Calculated properties

With PBE, we obtain for NbKSe2 (P6_3/mmc, hexagonal) a unit cell volume (8 atoms) of 186.1 Å³ and a volume per atom of 23.26 Å³.

With PBEsol, we obtain for AlPd2Hf (I4/mmm, tetragonal) a unit cell volume of 127.9 Å³ and a number of atoms in the cell of 8.

Calculations on SnSi3 (P3m1, trigonal) with GFN1-xTB (tight binding) yield a unit cell volume of 96.51 Å³, a number of atoms in the cell of 4 and a volume per atom of 24.13 Å³.

With r2SCAN, we obtain for Li3MgZrNb3W4O24 (R3) a unit cell volume (hexagonal axes, Z = 3) of 1280 Å³.

Calculations on AlCu2Ir (F-43m, cubic) with r²SCAN+rVV10 yield a unit cell volume of 202.2 Å³, a number of formula units Z of 4 and a volume per atom of 12.64 Å³.

With r2SCAN, we obtain for rutile TiO2 a unit cell volume of 62.71 Å³ and a number of formula units Z of 2.

With PBE, we obtain for Sn2CuAg5 (Pmm2, orthorhombic) a unit cell volume (8 atoms) of 151.5 Å³.

Calculations on ZrSnS3Te (P3m1, trigonal) with rev-vdW-DF2 yield a unit cell volume (6 atoms) of 151.0 Å³.

With LDA, we obtain for Ni2GeSi (Pmc21) a unit cell volume of 97.53 Å³ and a number of atoms in the cell of 8.

With mBEEF, we obtain for NaLi2Sb (Fm-3m) a unit cell volume of 301.2 Å³, a number of atoms in the cell of 16 and a volume per atom of 18.82 Å³.

With PBEsol, we obtain for AlIn2N3 (Cmc2_1, orthorhombic) a unit cell volume of 325.2 Å³ and a number of atoms in the cell of 24.

Calculations on AuAgCs2Te2 (P-6m2, hexagonal) with PBEsol yield a unit cell volume of 214.5 Å³ and a number of formula units Z of 1.

With HSE06, we obtain for AuAgRb8Br6 (Immm, orthorhombic) a unit cell volume of 1403 Å³ and a number of formula units Z of 2.

Calculations on Zn2Hg3S5 (Cm, monoclinic) with AM05 yield a unit cell volume of 451.8 Å³ and a number of atoms in the cell of 20.

Calculations on Hf3NiS6 (I4_1/amd, tetragonal) with r2SCAN yield a unit cell volume (Z = 8) of 1610 Å³.

Calculations on Cr3Fe2O12 (P2_1/c, monoclinic) with r²SCAN+U yield a unit cell volume of 975.8 Å³ and a number of formula units Z of 4.

Calculations on Al2Ga3InP6 (Cm, monoclinic) with PBE yield a unit cell volume of 521.3 Å³ and a number of atoms in the cell of 24.

With r2SCAN, we obtain for Na2HgSnS4 (P-1) a unit cell volume of 176.4 Å³ and a number of atoms in the cell of 8.

Calculations on NiRu3 (P4/mmm, tetragonal) with PBEsol yield a unit cell volume (Z = 1) of 50.75 Å³.

Calculations on MnH2Br6 (C2/c, monoclinic) with r²SCAN+U+rVV10 yield a unit cell volume (Z = 4) of 921.6 Å³.

With PBE, we obtain for NbZrCl6 (Fm-3m, cubic) a unit cell volume of 953.7 Å³, a number of formula units Z of 4 and a volume per atom of 29.80 Å³.

With r2SCAN, we obtain for Co3Ge7 (Im-3m, cubic) a unit cell volume (Z = 4) of 576.0 Å³.

With r²SCAN+U, we obtain for Mg6MnO8 (Fm-3m) a unit cell volume (60 atoms) of 585.6 Å³ and a volume per atom of 9.760 Å³.

With r²SCAN+rVV10, we obtain for YSeI (Pmmn) a unit cell volume of 210.7 Å³, a number of formula units Z of 2 and a volume per atom of 35.12 Å³.

Calculations on β-PbLi with r²SCAN+rVV10 yield a unit cell volume (Z = 1) of 43.57 Å³.

Calculations on Sn3Au8Li5 (Pm-3m, cubic) with PBEsol yield a unit cell volume of 267.4 Å³ and a number of formula units Z of 1.

Calculations on Sn2NiRuTa2 (I-42d, tetragonal) with MACE-MPA-0 (machine-learned potential) yield a unit cell volume of 451.0 Å³ and a number of atoms in the cell of 24.

With PBEsol, we obtain for Ga4CuIr2Sr (R-3m, rhombohedral) a unit cell volume (hexagonal axes) of 421.4 Å³ and a number of formula units Z of 3.

With r2SCAN, we obtain for NbSmO4 (C2/c, monoclinic) a unit cell volume (Z = 4) of 310.6 Å³.

Calculations on Zn2TeSe (R3m, rhombohedral) with r2SCAN yield a unit cell volume (hexagonal axes) of 307.7 Å³ and a number of atoms in the cell of 12.

Calculations on Si5Ge3 (P-43m, cubic) with GFN1-xTB (tight binding) yield a unit cell volume of 182.7 Å³, a number of formula units Z of 1 and a volume per atom of 22.84 Å³.

With r2SCAN, we obtain for CuLaBa3As4 (P2_1/c, monoclinic) a unit cell volume of 2304 Å³ and a number of atoms in the cell of 72.